Simulation summary

## amorphous Hf51Ti35Zr14 oxide
r2SCAN+rVV10 results
remark: a learned potential made the glass
κ_min (Cahill-Pohl, 300 K): 1.0 W/m-K
high-temperature k_min from the Cahill model: 1.1 W/m-K
longitudinal acoustic (LA) sound velocity v_LA: 5.25 km s⁻¹
transverse speed of sound: 2.69 km s⁻¹

## amorphous Si57Ca43 oxide
r2SCAN+rVV10 results
remark: a learned potential made the glass
κ_min (Cahill-Pohl, 300 K): 0.99 W/m-K
high-temperature k_min from the Cahill model: 1.1 W/m-K
longitudinal acoustic (LA) sound velocity v_LA: 5.59 km s⁻¹
transverse speed of sound: 3.08 km s⁻¹

## glassy InAlSnZnOx (In:Al:Sn:Zn = 46:35:11:8)
r2SCAN+rVV10 results
remark: a learned potential made the glass
κ_min (Cahill-Pohl, 300 K): 1.0 W/m-K
high-temperature k_min from the Cahill model: 1.1 W/m-K
longitudinal acoustic (LA) sound velocity v_LA: 5.42 km s⁻¹
transverse speed of sound: 2.76 km s⁻¹

## amorphous Si26As14Te48S12
r2SCAN+rVV10 results
remark: a learned potential made the glass; its conductivities tend to be high
κ_min (Cahill-Pohl, 300 K): 0.25 W/m-K
high-temperature k_min from the Cahill model: 0.26 W/m-K
longitudinal acoustic (LA) sound velocity v_LA: 2.27 km s⁻¹
transverse speed of sound: 1.26 km s⁻¹

## amorphous Sb25Te75
r2SCAN+rVV10 results
remark: a learned potential made the glass; its conductivities tend to be high
κ_min (Cahill-Pohl, 300 K): 0.23 W/m-K
high-temperature k_min from the Cahill model: 0.23 W/m-K
longitudinal acoustic (LA) sound velocity v_LA: 2.22 km s⁻¹
transverse speed of sound: 1.16 km s⁻¹

## amorphous Hf74Al18La8 oxide
r2SCAN+rVV10 results
remark: a learned potential made the glass
κ_min (Cahill-Pohl, 300 K): 0.92 W/m-K
high-temperature k_min from the Cahill model: 1.0 W/m-K
longitudinal acoustic (LA) sound velocity v_LA: 4.81 km s⁻¹
transverse speed of sound: 2.51 km s⁻¹

## glassy Al-Si-O-N (cation ratio Al:Si = 50:50, N/(N+O) = 0.38)
r2SCAN+rVV10 results
remark: a learned potential made the glass
κ_min (Cahill-Pohl, 300 K): 1.4 W/m-K
high-temperature k_min from the Cahill model: 2.0 W/m-K
longitudinal acoustic (LA) sound velocity v_LA: 8.47 km s⁻¹
transverse speed of sound: 4.74 km s⁻¹

## glassy Sn-Si-O (cation ratio Sn:Si = 76:24)
r2SCAN+rVV10 results
remark: a learned potential made the glass
κ_min (Cahill-Pohl, 300 K): 0.93 W/m-K
high-temperature k_min from the Cahill model: 1.0 W/m-K
longitudinal acoustic (LA) sound velocity v_LA: 4.98 km s⁻¹
transverse speed of sound: 2.69 km s⁻¹